DFT results

| Crystal | Space group | Functional | Result |
|---|---|---|---|
| C2H10F10N2Np2 | C2/c | r2SCAN+rVV10 | shortest N–H bond length 1.03 Å; shortest H–C bond length 1.09 Å; shortest H–F bond length 1.67 Å; shortest Np–F bond length 2.21 Å |
| Tl2AgAuTe2 | P-6m2 | r2SCAN+rVV10 | shortest Ag–Te bond length 2.73 Å; shortest Au–Te bond length 2.73 Å; shortest Tl–Ag bond length 3.54 Å |
| Ca3Bi2Sb | P6_3/mcm | r2SCAN+rVV10 | shortest Ca–Sb bond length 3.21 Å; shortest Ca–Bi bond length 3.27 Å |
| CsCuUS4 | P21/m | r2SCAN+rVV10 | shortest Cu–S bond length 2.24 Å; shortest U–S bond length 2.54 Å; shortest Cs–S bond length 3.30 Å |
| Co4Zn | I4/m | DFT-r2SCAN | minimum Co–Co interatomic distance 2.46 Å; shortest Co–Zn bond length 2.52 Å |
| Rb2KCd2Cl7 | I4/mmm | r2SCAN+rVV10 | shortest Cd–Cl bond length 2.56 Å; shortest Rb–Cl bond length 3.22 Å; shortest K–Cl bond length 3.56 Å |
| Sr2Ca17 | R-3m | DFT-r2SCAN | minimum Ca–Ca interatomic distance 3.68 Å; shortest Sr–Ca bond length 4.40 Å |
| Sr2RuO4 | I4_1/acd | DFT-r2SCAN | shortest Ru–O bond length 1.95 Å; shortest Sr–O bond length 2.46 Å |
| C15H10CsNO5 | P2_1 | r2SCAN+rVV10 | shortest O–H bond length 1.00 Å; shortest C–H bond length 1.08 Å; shortest C–O bond length 1.22 Å; minimum C–C interatomic distance 1.38 Å; shortest C–N bond length 1.40 Å; shortest Cs–O bond length 2.93 Å |
| Mg4Pd5Bi4 | R3m | DFT-r2SCAN | shortest Mg–Pd bond length 2.71 Å; shortest Pd–Bi bond length 2.77 Å |
| Ba5(BO3)3Br | C222_1 | DFT-r2SCAN | shortest B–O bond length 1.38 Å; shortest Ba–O bond length 2.55 Å; shortest Ba–Br bond length 3.15 Å |
| La3Ni2IrZn3 | P-62m | DFT-r2SCAN | shortest Ir–Zn bond length 2.62 Å; shortest Ni–Zn bond length 2.85 Å; shortest La–Ni bond length 2.96 Å |
| NbNiSe3 | P21/m | r2SCAN+rVV10 | shortest Ni–Se bond length 2.29 Å; shortest Nb–Se bond length 2.47 Å |
| Ba3Zn2Sn3 | Cmcm | DFT-r2SCAN | shortest Zn–Sn bond length 2.85 Å; shortest Ba–Sn bond length 3.45 Å; shortest Ba–Zn bond length 3.46 Å |
| Ba(SeH)F | Amm2 | DFT-r2SCAN | shortest H–Se bond length 1.47 Å; shortest Ba–F bond length 2.52 Å |
| ScNbRh6 | P-6m2 | DFT-r2SCAN | minimum Rh–Rh interatomic distance 2.71 Å; shortest Nb–Rh bond length 2.73 Å; shortest Sc–Rh bond length 2.74 Å |